{"formula": "hexagonal Gd3Zr2B10", "sg": "P6/mmm, no. 191", "xc": "DFT-PBE", "unit cell volume [Å³]": 172.2, "number of atoms in the cell": 15}